Task: estimate the mBEEF result for orthorhombic VWRhAg (Pmmm).
Answer: density of states within about 0.2 eV of the Fermi level 0.668 states/eV per atom and mean Fermi velocity 4.075 10⁵ m/s

Task: estimate the BEEF-vdW result for tetragonal Ba₅AuZn₄ (P4/mmm) (+1.5% uniaxial strain along [100]).
Answer: density of states within about 0.2 eV of the Fermi level 0.929 states/eV per atom

Task: estimate the DFT-r2SCAN result for SrCo3O4 (Cmmm) (remark: doubtful).
Answer: density of states within about 0.2 eV of the Fermi level 0.571 states/eV per atom and spin polarisation near the Fermi level -98.83 %

Q: What does r²SCAN+SOC give for tetragonal SrZn₄Si₃ (P4/mmm) (on the lattice of CaZn4Si3)?
A: The density of states within about 0.2 eV of the Fermi level is 0.185 states/eV per atom.

Task: estimate the DFT-r2SCAN result for LiMgLaPd2 (I-4m2) (+1.6% uniaxial strain along [100]).
Answer: density of states within about 0.2 eV of the Fermi level 0.462 states/eV per atom, energy relative to the unstrained cell 1.009 meV/atom and uniaxial stress, positive in tension 1.016 GPa

Task: estimate the r²SCAN+rVV10 result for the (001) surface of LaNiGe2 (Cmcm) (6.3 Å film).
Answer: density of states within about 0.2 eV of the Fermi level 0.776 states/eV per atom

Task: estimate the DFT (LDA) result for hexagonal Y₃Ir₂AgIn₃ (P6̄2m).
Answer: density of states within about 0.2 eV of the Fermi level 0.658 states/eV per atom

Task: estimate the r²SCAN+SOC result for FrAgF5 (C2/m) (+1% biaxial strain in the (010) plane).
Answer: density of states within about 0.2 eV of the Fermi level 0.074 states/eV per atom

Task: estimate the DFT-r2SCAN result for triclinic MgAl₅ (P1).
Answer: density of states within about 0.2 eV of the Fermi level 0.371 states/eV per atom

Q: What does MS-PBEl give for trigonal Ga₃AlN₂P₂ (P3m1) (+1.5% uniaxial strain along [11-20])?
A: The density of states within about 0.2 eV of the Fermi level is 0.068 states/eV per atom.

Q: What does sX-LDA give for IrPt2Al2 (P-3m1) (at 10 GPa)?
A: The density of states within about 0.2 eV of the Fermi level is 0.145 states/eV per atom.

Q: What does MS-PBEl give for tetragonal AlPd₂ (I4/mmm) (on the lattice of AlAu2)?
A: The density of states within about 0.2 eV of the Fermi level is 0.433 states/eV per atom and the mean Fermi velocity is 7.040 10⁵ m/s.

Q: What does WC give for orthorhombic Mn₃Ga₂Al (Cmmm)?
A: The density of states within about 0.2 eV of the Fermi level is 0.511 states/eV per atom, the spin polarisation near the Fermi level is -31.89 % and the largest spin moment on one atom is 2.542 μB.

Task: estimate the r²SCAN+rVV10 result for SrNiSi (P4/nmm).
Answer: density of states within about 0.2 eV of the Fermi level 0.568 states/eV per atom

Q: What does AM05 give for monoclinic LaAuAl (C2/m)?
A: The density of states within about 0.2 eV of the Fermi level is 0.615 states/eV per atom.

Task: estimate the DFT-PBEsol result for tetragonal Al₃N₂Sb (I4̄m2).
Answer: density of states within about 0.2 eV of the Fermi level 0.336 states/eV per atom

Task: estimate the SG4 result for orthorhombic UBC (100) (Cmcm) (9.0 Å film).
Answer: density of states within about 0.2 eV of the Fermi level 1.312 states/eV per atom

Task: estimate the DFT-HSE06 result for tetragonal TaNb₂W₃ (101) (P4/mmm) (12.2 Å film).
Answer: density of states within about 0.2 eV of the Fermi level 0.721 states/eV per atom

Task: estimate the LDA (VWN) result for tetragonal ScPt₂Zn (I4/mmm) (-0.75% uniaxial strain along [100]).
Answer: density of states within about 0.2 eV of the Fermi level 0.293 states/eV per atom and mean Fermi velocity 7.335 10⁵ m/s

Q: What does AM05 give for monoclinic ScTaCoSi₂ (C2/m)?
A: The density of states within about 0.2 eV of the Fermi level is 0.664 states/eV per atom.

Task: estimate the BLYP result for tetragonal ZrPt₂Zn (P4/mmm).
Answer: density of states within about 0.2 eV of the Fermi level 0.905 states/eV per atom and mean Fermi velocity 3.194 10⁵ m/s

Task: estimate the DFT-HSE06 result for tetragonal TaZnBi (I4/mmm).
Answer: density of states within about 0.2 eV of the Fermi level 0.298 states/eV per atom, shear modulus (Hill average) 39.28 GPa, Young's modulus (Hill average) 102.0 GPa, elastic constant C11 135.8 GPa, elastic constant C12 97.81 GPa and elastic constant C13 55.29 GPa

Task: estimate the DFT (LDA) result for Cu3AsS4 (I-42m) (at 6 GPa).
Answer: density of states within about 0.2 eV of the Fermi level 0.071 states/eV per atom

Task: estimate the DFT-PBEsol result for tetragonal Sr₂RhCdN (P4/mmm).
Answer: density of states within about 0.2 eV of the Fermi level 0.395 states/eV per atom

Q: What does DFT-r2SCAN give for orthorhombic TaCoNi₂ (Amm2)?
A: The density of states within about 0.2 eV of the Fermi level is 0.368 states/eV per atom.

Q: What does MS-PBEl give for rhombohedral AuZn₂Ga (R3m)?
A: The density of states within about 0.2 eV of the Fermi level is 0.291 states/eV per atom.

Q: What does DFT-r2SCAN give for tetragonal CaPd₂Zn₂ (I4/mmm)?
A: The density of states within about 0.2 eV of the Fermi level is 0.318 states/eV per atom.

Q: What does DFT-r2SCAN give for tetragonal La₂CuAu₃Pb₄ (P4̄m2) (remark: doubtful)?
A: The density of states within about 0.2 eV of the Fermi level is 0.347 states/eV per atom.

Task: estimate the DFT-HSE06 result for a (110)-cut slab of YbIr (about 12 Å thick).
Answer: density of states within about 0.2 eV of the Fermi level 1.111 states/eV per atom

Q: What does rev-vdW-DF2 give for a (100)-cut slab of TaRuRhGe (about 8 Å thick, with Pt for the outermost Rh)?
A: The density of states within about 0.2 eV of the Fermi level is 0.591 states/eV per atom.

Task: estimate the DFT-r2SCAN result for rock salt ZnTe.
Answer: density of states within about 0.2 eV of the Fermi level 0.470 states/eV per atom, mean Fermi velocity 6.049 10⁵ m/s and energy relative to the P63/mmc structure 115.3 meV/atom

Task: estimate the DFT-r2SCAN result for tetragonal CaAu₂In (P4/mmm).
Answer: density of states within about 0.2 eV of the Fermi level 0.350 states/eV per atom, mean Fermi velocity 9.275 10⁵ m/s, Drude plasma energy (mean over directions) 7.207 eV, Drude plasma energy (in the basal plane) 6.630 eV, Drude plasma energy (along c) 8.241 eV and resistivity times mean free path, ρλ (mean over directions) 10.69 10⁻¹⁶ Ω m²